Q: What does HISS give for IrSi2 in #225?
A: The cell volume V is 178.8 Å³ and the number of atoms in the cell is 12.

Q: What does r²SCAN give for Sr2Ti2As2OF2 in #139?
A: The unit cell volume is 319.7 Å³ and the number of formula units Z is 2.

Q: What does HSE06 give for Bi4Au2O9 in P-421c?
A: The unit cell volume is 471.9 Å³ and the number of atoms in the cell is 30.

Q: What does r²SCAN give for La3Cu4Ga2 in #12?
A: The volume of the unit cell is 380.0 Å³ and the number of formula units Z is 2.

Q: What does r²SCAN give for ScTiSi in P4/nmm?
A: The unit cell volume is 109.2 Å³ and the number of atoms in the cell is 6.

Task: estimate the GGA-PBE result for La4Ga2N5 in #12.
Answer: unit cell volume 399.5 Å³ and number of formula units Z 2

Task: estimate the r²SCAN result for YO(IO3) in #29.
Answer: cell volume V 338.9 Å³ and number of atoms in the cell 24

Q: What does r²SCAN give for KVTeO6 in P-31c?
A: The cell volume V is 268.2 Å³, the number of formula units Z is 2 and the volume per atom is 14.90 Å³.

Q: What does EAM (force field) give for Mg2PtCu3 in #166 (remark: doubtful: it relaxed to a cell whose proportions differ from the given one's by over 8%)?
A: The unit-cell volume (hexagonal axes) is 278.6 Å³, the number of atoms in the cell is 18 and the volume per atom is 15.48 Å³.

Q: What does GGA-PBE give for MnRuCo2Pt2Ni2 in #123?
A: The unit-cell volume is 206.0 Å³, the number of formula units Z is 2 and the volume per atom is 12.88 Å³.

Task: estimate the GGA-PBE result for NaInS2 in #227.
Answer: volume of the unit cell 1366 Å³ and number of formula units Z 16

Q: What does GGA-PBE give for EuIr2Si2 in #139?
A: The conventional cell volume (10 atoms) is 172.5 Å³ and the volume per atom is 17.25 Å³.

Q: What does GGA-PBEsol give for YThFe4Ge4 in #123?
A: The unit-cell volume (Z = 1) is 158.5 Å³ and the volume per atom is 15.85 Å³.

Q: What does r²SCAN+rVV10 give for KInSe2 in #140?
A: The cell volume V is 445.6 Å³ and the number of atoms in the cell is 16.

Task: estimate the r²SCAN+rVV10 result for CsInAl2Cl8 in #148.
Answer: conventional cell volume (hexagonal axes, Z = 3) 1081 Å³

Task: estimate the PET-MAD-S 1.6 (machine-learned potential) result for Ti3Ge2Si in #194.
Answer: conventional cell volume 205.3 Å³ and number of formula units Z 2